DFT results

| compound | space group | functional | result |
|---|---|---|---|
| monoclinic Cd3MgS2Se2 | Cm | DFT (PBEsol) | cell volume (16 atoms) 414.3 Å³ |
| monoclinic C5H3Cl2HgI2P | C2/c | DFT-LDA | cell volume 2130 Å³; number of formula units Z 8; volume per atom 19.02 Å³ |
| NaCdInI2Br2 | Pnma | r2SCAN meta-GGA | cell volume (Z = 4) 1116 Å³; volume per atom 39.84 Å³ |
| orthorhombic AlZnCa | Imm2 | DFT (PBEsol) | cell volume (12 atoms) 252.1 Å³ |
| Cs3GdCu2S4 | R-3m | r2SCAN meta-GGA | cell volume (hexagonal axes) 813.3 Å³; number of atoms in the cell 30; volume per atom 27.11 Å³ |
| Al5Ga3B2As10 | R3m | GFN1-xTB (tight binding) | cell volume (hexagonal axes) 1260 Å³; number of atoms in the cell 60 |
| monoclinic BiPd6Sb3Se4 | Cm | RPBE | cell volume 630.3 Å³; number of atoms in the cell 28 |
| triclinic AgTa2Cl12 | P-1 | rVV10 | cell volume 379.6 Å³; number of atoms in the cell 15 |
| tetragonal Al7Ag16TlB8Se32 | P-4 | HSEsol | cell volume (64 atoms) 1372 Å³; volume per atom 21.43 Å³ |
| InGa3N4 | Cm | GFN1-xTB (tight binding) | cell volume 222.4 Å³; number of formula units Z 2 |
| Ag4Al | C2/m | DFT-LDA | cell volume (Z = 2) 158.4 Å³ |
| monoclinic Fe2CrS4 | Cm | MACE-MPA-0 (machine-learned potential) | cell volume (14 atoms) 198.8 Å³ |
| rhombohedral Bi8Te9 | R-3m | rev-vdW-DF2 | cell volume (hexagonal axes) 1846 Å³; number of formula units Z 3; volume per atom 36.19 Å³ |
| orthorhombic Hf4ZnCa2SnO12 | Immm | SevenNet-l3i5 (machine-learned potential) | cell volume 515.9 Å³; number of formula units Z 2 |
| tetragonal GaBa4 | I4/m | TM | cell volume (Z = 2) 482.0 Å³; volume per atom 48.20 Å³ |
| L12 NiPt3 | Pm-3m | DFT (PBEsol) | cell volume 55.98 Å³; number of atoms in the cell 4 |